First-principles data

- Ir (P63/mmc): PBEsol + SOC intraband plasma frequency Ω_p 7.9 eV, rms Fermi velocity √⟨v_F²⟩ 0.58 ×10⁶ m/s, DOS at E_F summed over both spin channels 1.00 per eV per atom, Eliashberg coupling constant λ 0.46, electron-phonon coupling parameter for transport 0.51, energy below which phonons contribute 50% of the transport coupling constant λ_tr 18 meV; vs expt.: Ir (Fm-3m): electron–phonon coupling constant = 0.34 (by McMillan's formula, from Tc and Debye temperature with mu* = 0.13)
- Y2CoAl4Ge2 (I4/mmm): r2SCAN ħω_p,a 3.5 eV, plasma energy along the c axis 1.6 eV
- TaB2 (I41/amd): PBEsol + SOC ħω_p,a 8.8 eV, plasma energy along the c axis 8.2 eV
- A15 Zr3Au (Pm-3n): r2SCAN intraband plasma frequency Ω_p 3.7 eV, rms Fermi velocity √⟨v_F²⟩ 0.34 ×10⁶ m/s, DOS at E_F summed over both spin channels 0.96 per eV per atom, Eliashberg coupling constant λ 0.65, electron-phonon coupling parameter for transport 0.65, energy below which phonons contribute 50% of the transport coupling constant λ_tr 14 meV
- delta-AuSn: PBEsol + SOC intraband plasma frequency Ω_p 7.0 eV, rms Fermi velocity √⟨v_F²⟩ 1.12 ×10⁶ m/s, DOS at E_F summed over both spin channels 0.34 per eV per atom, Eliashberg coupling constant λ 0.49, electron-phonon coupling parameter for transport 0.51, energy below which phonons contribute 50% of the transport coupling constant λ_tr 5.9 meV
- Sn2Se3 (P-3m1): r2SCAN intraband plasma frequency Ω_p 2.6 eV, rms Fermi velocity √⟨v_F²⟩ 0.47 ×10⁶ m/s, logarithmic moment ω_ln of the Eliashberg function 8.1 meV, coupling-weighted RMS phonon energy 10 meV, λ⟨ω²⟩ 80 meV², phonon energy ħω where cumulative λ(ω) reaches λ/2 8.3 meV
- BaPt2Ga4 (Immm): r2SCAN ħω_p,a 6.5 eV, plasma energy ħω_p in the b direction 4.6 eV, plasma energy along the c axis 4.0 eV
- Sc3Ru2Zn (P4/mmm): r2SCAN ħω_p,a 5.7 eV, plasma energy along the c axis 5.9 eV